Computed values

rhombohedral LaNiAl4Ge2 (No. 166) by r2SCAN -> minimum nickel–aluminum bond distance d_min 2.38 angstrom, minimum aluminum–germanium bond distance d_min 2.57 angstrom, minimum lanthanum–germanium bond distance d_min 3.07 angstrom
trigonal Mo3RuBe8 (No. 156) by r2SCAN -> Be–Be nearest-neighbor distance 2.16 angstrom, minimum molybdenum–beryllium bond distance d_min 2.55 angstrom, minimum ruthenium–beryllium bond distance d_min 2.56 angstrom
cubic HfTiMoCo (No. 216) by r2SCAN -> minimum hafnium–molybdenum bond distance d_min 2.72 angstrom, minimum titanium–cobalt bond distance d_min 2.72 angstrom
Sr2MgPt2In3 (Cm) by r2SCAN -> minimum magnesium–platinum bond distance d_min 2.75 angstrom, minimum platinum–indium bond distance d_min 2.77 angstrom, minimum strontium–platinum bond distance d_min 3.06 angstrom
tetragonal NdOBr (neodymium oxybromide) (No. 129) by r2SCAN -> minimum neodymium–oxygen bond distance d_min 2.34 angstrom, minimum neodymium–bromine bond distance d_min 3.26 angstrom
ScHBrCl (P-6m2) by r²SCAN+rVV10 -> minimum scandium–hydrogen bond distance d_min 2.04 angstrom, minimum scandium–chlorine bond distance d_min 2.64 angstrom, minimum scandium–bromine bond distance d_min 2.75 angstrom
orthorhombic Y2GeSi2 (No. 71) by r2SCAN -> Si–Si nearest-neighbor distance 2.38 angstrom, minimum germanium–silicon bond distance d_min 2.75 angstrom, minimum yttrium–silicon bond distance d_min 2.98 angstrom
orthorhombic ScRhAs (No. 62) by r2SCAN -> minimum rhodium–arsenic bond distance d_min 2.48 angstrom, minimum scandium–arsenic bond distance d_min 2.77 angstrom
tetragonal CrPd6Te (No. 123) by r2SCAN -> minimum chromium–palladium bond distance d_min 2.75 angstrom, Pd–Pd nearest-neighbor distance 2.75 angstrom, minimum palladium–tellurium bond distance d_min 2.81 angstrom
Ba8PtO2 (C2/m) by r²SCAN+rVV10 -> minimum barium–oxygen bond distance d_min 2.42 angstrom, minimum barium–platinum bond distance d_min 3.09 angstrom
Hf2Zr3Co2 (C2/m) by r2SCAN -> minimum zirconium–cobalt bond distance d_min 2.61 angstrom, minimum hafnium–cobalt bond distance d_min 2.62 angstrom
tetragonal CdAu2F8 (No. 124) by r2SCAN -> minimum gold–fluorine bond distance d_min 1.94 angstrom, minimum cadmium–fluorine bond distance d_min 2.32 angstrom
triclinic C20H14ClNO3 (No. 2) by r²SCAN+rVV10 -> minimum carbon–chlorine bond distance d_min 1.74 angstrom
CsCd2VCl8 (P-1) by r²SCAN+U+rVV10 -> minimum vanadium–chlorine bond distance d_min 2.34 angstrom, minimum cadmium–chlorine bond distance d_min 2.39 angstrom, minimum cesium–chlorine bond distance d_min 3.52 angstrom
tetragonal Ta3Rh2Ir (No. 123) by r2SCAN -> minimum tantalum–rhodium bond distance d_min 2.78 angstrom, minimum tantalum–iridium bond distance d_min 2.79 angstrom
monoclinic AsSeI (No. 14) by r²SCAN+rVV10 -> minimum arsenic–selenium bond distance d_min 2.42 angstrom, minimum arsenic–iodine bond distance d_min 2.73 angstrom